Simulation summary

Calculations on SrRu3O12 (space group No. 161) with r2SCAN meta-GGA yield an energy above the convex hull of 127 meV/atom, a cohesive energy of 4.46 eV/atom, a density of states at the Fermi energy of 0.62 per eV per atom, a bare Sommerfeld coefficient of 23.5 mJ/(mol K²) and a density of 3.05 g/cm3.
With r2SCAN meta-GGA, we obtain for Ti3VGa2C2 (space group P3m1) an energy above the convex hull of 6 meV/atom, a cohesive energy of 5.73 eV/atom, a density of states at the Fermi energy of 0.43 per eV per atom, a bare Sommerfeld coefficient of 8.16 mJ/(mol K²) and a density of 5.67 g/cm3.
Calculations on Sc4NiPd3 (space group P4/mmm) with r2SCAN meta-GGA yield an energy above the convex hull of 4 meV/atom, a cohesive energy of 4.93 eV/atom, a density of states at the Fermi energy of 0.62 per eV per atom, a bare Sommerfeld coefficient of 11.60 mJ/(mol K²) and a density of 6.69 g/cm3.
With r2SCAN meta-GGA, we obtain for CaAg3In2 (space group No. 63) an energy above the convex hull of 111 meV/atom, a cohesive energy of 2.77 eV/atom, a density of states at the Fermi energy of 0.46 per eV per atom, a bare Sommerfeld coefficient of 6.54 mJ/(mol K²) and a density of 7.13 g/cm3.
With r2SCAN meta-GGA, we obtain for Nb7Te6 (space group No. 2) an energy above the convex hull of 1 meV/atom, a cohesive energy of 4.99 eV/atom, a density of states at the Fermi energy of 0.44 per eV per atom, a bare Sommerfeld coefficient of 13.4 mJ/(mol K²), a density of 7.59 g/cm3 and a formation enthalpy with spin-orbit coupling of -0.470 eV/atom.
Calculations on NiPt4Cu3 (space group I4/mmm) with r2SCAN meta-GGA yield an energy above the convex hull of 20 meV/atom, a cohesive energy of 5.03 eV/atom, a density of states at the Fermi energy of 0.67 per eV per atom, a bare Sommerfeld coefficient of 12.64 mJ/(mol K²), a density of 15.97 g/cm3 and a formation enthalpy with spin-orbit coupling of -0.138 eV/atom.
Calculations on CeY2PuP4 (space group P2/m) with r2SCAN meta-GGA yield an energy above the convex hull of 6 meV/atom, a cohesive energy of 5.38 eV/atom, a density of states at the Fermi energy of 0.53 per eV per atom, a bare Sommerfeld coefficient of 9.92 mJ/(mol K²), a density of 5.96 g/cm3 and a formation enthalpy with spin-orbit coupling of -1.750 eV/atom.
Calculations on AgAu2Cd4 (space group R-3m) with r2SCAN meta-GGA yield an energy above the convex hull of 0.0 meV/atom, a cohesive energy of 2.18 eV/atom, a density of states at the Fermi energy of 0.29 per eV per atom, a bare Sommerfeld coefficient of 4.69 mJ/(mol K²), a density of 11.05 g/cm3 and a formation enthalpy with spin-orbit coupling of -0.187 eV/atom.
Calculations on Ba2PdIn2 (space group C2/m) with r2SCAN meta-GGA yield an energy above the convex hull of 41 meV/atom, a cohesive energy of 3.20 eV/atom, a density of states at the Fermi energy of 0.74 per eV per atom, a bare Sommerfeld coefficient of 8.65 mJ/(mol K²) and a density of 6.10 g/cm3.
With r2SCAN meta-GGA, we obtain for Hf3Co8Pd (space group No. 160) an energy above the convex hull of 36 meV/atom, a cohesive energy of 5.36 eV/atom, a density of states at the Fermi energy of 0.83 per eV per atom, a bare Sommerfeld coefficient of 23.6 mJ/(mol K²), a density of 11.56 g/cm3 and a formation enthalpy with spin-orbit coupling of -0.279 eV/atom.
With r2SCAN meta-GGA, we obtain for V14MoAl (space group No. 123) an energy above the convex hull of 45 meV/atom, a cohesive energy of 4.72 eV/atom, a density of states at the Fermi energy of 1.39 per eV per atom, a bare Sommerfeld coefficient of 52.5 mJ/(mol K²) and a density of 6.42 g/cm3.
With r2SCAN meta-GGA, we obtain for NbPd14Sb (space group No. 123) an energy above the convex hull of 51 meV/atom, a cohesive energy of 4.39 eV/atom, a density of states at the Fermi energy of 0.77 per eV per atom, a bare Sommerfeld coefficient of 29.1 mJ/(mol K²), a density of 11.55 g/cm3 and a formation enthalpy with spin-orbit coupling of -0.234 eV/atom.